Calculations on anatase TiO2 with HSE06+D3 yield a magnetic moment of 0.00 μB/formula unit.

With DFT-LDA, we obtain for molybdenum vanadium sulfide (MoVS4) in P-3m1 a total spin moment of 0.42 μB/formula unit.

Calculations on marcasite CrSb2 with AM05 (remark: in its own antiferromagnetic order) yield a total magnetic moment per formula unit of 0.00 μB.

With r2SCAN meta-GGA, we obtain for Pd3Hg3Pb4 intermetallic in Im-3m a M_tot of 0.00 μB per formula unit.

Calculations on NaCa5Nb6O19 in Cmc21 with r2SCAN meta-GGA yield a net magnetic moment of 0.00 μB per formula unit.

With r2SCAN meta-GGA, we obtain for ScRh4Zn3 intermetallic in Im-3m a magnetic moment per formula unit of 0.00 μB.

With LAK, we obtain for manganese iron silicide (MnFe2Si) in Fm-3m (remark: other calculations of this phase find no net moment) a magnetic moment of 6.12 μB/formula unit.

Calculations on hafnium vanadium oxide (HfVO4) in Pc with DFT (PBEsol) (remark: another spin order may be lower) yield a net moment per formula unit of 1.00 μB.

Calculations on V5Mn2Zn3 intermetallic in Pmma with r2SCAN meta-GGA yield a net moment per formula unit of 0.65 μB.

Calculations on VPt12Sn3 intermetallic in P4/mmm with r2SCAN meta-GGA yield a total magnetic moment of 1.3 μB per formula unit.

With r2SCAN+rVV10, we obtain for uranium oxide (UO3) in P6_3/mmc a net magnetic moment of 0.00 μB per formula unit.

With r2SCAN+rVV10, we obtain for Al6TcSi16SeO48 in P1 (remark: the magnetic order is undecided) a magnetic moment per formula unit of 3.00 μB.

Calculations on FeRhPtAl in Pmmm with r2SCAN meta-GGA (remark: another spin order may be lower) yield a magnetic moment per formula unit of 3.94 μB.

Calculations on Co6In2CN in Fm-3m with WC (remark: another spin order may be lower) yield a total spin moment per formula unit of 4.61 μB.

Calculations on HfP2O7 in P2_1 with r2SCAN meta-GGA yield a net moment of 0.00 μB/formula unit.

With r2SCAN meta-GGA, we obtain for iridium germanide (Ir3Ge7) in Im-3m a magnetic moment of 0.00 μB/formula unit.